When At3MgNa (P63/mmc) (under 3 GPa) is calculated with r²SCAN, the cell length a is 7.963 Å, the unit-cell edge length c is 6.666 Å, the volumetric mass density is 6.144 g/cc, the mean nearest-neighbor separation is 3.141 Å and the Mg-site bond length averaged over the 8 nearest neighbours is 3.031 Å.

We ran DD-RSH-CAM on a S-for-F substitution in C17H10AgF5N4O2 (P-1) (atomic position 2i: 0.39, 0.67, 0.2) and found that its (+1/0) donor level above the valence band is 1.76 eV, its (+1/0) donor level below the conduction band is 2.83 eV, its (0/-1) acceptor level above the valence band is 2.84 eV and its (0/-1) acceptor level below the conduction band is 1.76 eV.